Simulation summary

At the HSE06 level, the (001) surface plane of RbY(SeO3)Cl2 [P-1] (Rb-terminated, with Cl, Cl, Se, O and O beneath, from the bulk band edges) shows an E_vac − E_CBM of 1.28 eV. At the r²SCAN+U level, CdIn2UCl8 [P2/m] shows a magnetic moment of 0.17 Bohr magnetons per atom. According to r²SCAN with HSE06 band edges, Re on β-Ga2O3(100) (remark: this method failed its lab check) has an electron injection barrier of 0.63 eV and a hole injection barrier of 3.56 eV. According to r²SCAN, Li2Ag3NpS6 [C2/m] has a computed Eg^SOC of 0.00 eV. According to HSE06, on the structure from r²SCAN+U, inverse spinel nickel ferrite [Imma] has a HSE06 electronic dielectric constant of 5.34. In the lab, NiFe2O4 (spinel, Fd-3m) shows an electronic permittivity of 7 (at 5000 nm, real part at about 5 um, above lattice modes, infrared optical constants). According to r²SCAN, NaEuP4O12 [P21/c] has an energy separation to the next valence band of the same spin of 0.00 eV and an energy distance to the opposite-spin VBM of 0.07 eV. At the r²SCAN+rVV10 level, Cu2(SeH)Se [C2/m] shows a small-sphere absorption in water over the 400–700 nm range of 10 μm²/μm³ and a small-sphere absorption in water over the 700–1350 nm range of 22 μm²/μm³. At the r²SCAN level, PaTc2Al [P4/mmm] shows a ⟨q_Bader⟩(Pa) of 1.03 e, a ⟨q_Bader⟩(Tc) of -1.06 e and a ⟨q_Bader⟩(Al) of 1.10 e. At the r²SCAN+rVV10 level, the (001) surface plane of BeGeSb2 [I-42d] (terminated by half a layer of Sb, with BeGe beneath, from the bulk band edges) shows an E_vac − E_CBM of 4.36 eV. At the HSE06 level, interstitial Ag in amorphous Si2N2O (mean over sites) (remark: this method failed its lab check in oxides; a learned potential made the glass; often metastable; the carrier often lies away from the defect) shows a (+1/+2) level relative to the valence band maximum of -0.09 eV and a (+1/+2) level's depth below the conduction band minimum of 4.78 eV. At the r²SCAN level, bismuth tantalate [Pnna] (remark: of the electrons alone, at long wavelengths) shows an optical index n of 2.31 and a linear birefringence of 0.0633. At the r²SCAN+rVV10 level, Ba2OBr2 [Ibam] shows a shear modulus of 10.7 GPa, a modulus of elasticity of 28.8 GPa, a Poisson ratio of 0.35, a ρ of 4.83 g/cc, a K of 31.3 GPa and a universal anisotropy index A^U of 1.8.